DFT results

| crystal | symmetry | theory | result |
|---|---|---|---|
| hexagonal BaNi₃Sn₂ | P6₃/mmc | r²SCAN | Sn 5p orbital occupancy per atom 3.3; barycentre of the filled part of the Sn 5p band referenced to the Fermi energy -2.83 eV |
| rhombohedral BiSb | R-3m | r²SCAN+rVV10 | Bi 6s orbital occupancy per atom 1.9; barycentre of the filled part of the Bi 6s band referenced to the Fermi energy -11.13 eV; Bi 6p orbital occupancy per atom 3.1; barycentre of the filled part of the Bi 6p band referenced to the Fermi energy -2.99 eV; Sb 5s orbital occupancy per atom 1.8; barycentre of the filled part of the Sb 5s band referenced to the Fermi energy -9.24 eV |
| Sr3LaPt2 | C2/m | r²SCAN | La 5d orbital occupancy per atom 2.3; barycentre of the filled part of the La 5d band referenced to the Fermi energy -2.40 eV; La 4f orbital occupancy per atom 0.2; barycentre of the filled part of the La 4f band referenced to the Fermi energy -3.02 eV; Pt 5d orbital occupancy per atom 9.3; barycentre of the filled part of the Pt 5d band referenced to the Fermi energy -3.24 eV |
| rhombohedral Li₂UZrO₆ | R3 | r²SCAN | U 6d orbital occupancy per atom 1.7; uranium 6d band centre (filled states only, valence band top at zero) -3.20 eV; U 5f orbital occupancy per atom 2.4; uranium 5f band centre (filled states only, valence band top at zero) -1.79 eV; Zr 4d orbital occupancy per atom 1.7; zirconium 4d band centre (filled states only, valence band top at zero) -2.91 eV |
| orthorhombic AgCu₃S₂ | Ibam | r²SCAN | Ag 4d orbital occupancy per atom 9.9; silver 4d band centre (filled states only, valence band top at zero) -3.75 eV; Cu 3d orbital occupancy per atom 9.7; copper 3d band centre (filled states only, valence band top at zero) -1.90 eV; S 3p orbital occupancy per atom 5.0; sulfur 3p band centre (filled states only, valence band top at zero) -4.03 eV |
| hexagonal ErMgPd | P-62m | r²SCAN | Er 5d orbital occupancy per atom 2.2; barycentre of the filled part of the Er 5d band referenced to the Fermi energy -2.16 eV; Pd 4d orbital occupancy per atom 9.4; barycentre of the filled part of the Pd 4d band referenced to the Fermi energy -3.55 eV |
| MoFeGe | F-43m | r²SCAN | Mo 4d orbital occupancy per atom 5.2; molybdenum 4d band centre (filled states only, valence band top at zero) -2.52 eV; Fe 3d orbital occupancy per atom 7.0; iron 3d band centre (filled states only, valence band top at zero) -1.72 eV; Ge 4s orbital occupancy per atom 1.3; germanium 4s band centre (filled states only, valence band top at zero) -9.29 eV |
| trigonal Ba₂InSn₆ | P-3m1 | r²SCAN | Ba 5p orbital occupancy per atom 6.0; barycentre of the filled part of the Ba 5p band referenced to the Fermi energy -14.33 eV; In 5s orbital occupancy per atom 1.3; barycentre of the filled part of the In 5s band referenced to the Fermi energy -5.41 eV; In 5p orbital occupancy per atom 2.0; barycentre of the filled part of the In 5p band referenced to the Fermi energy -3.59 eV |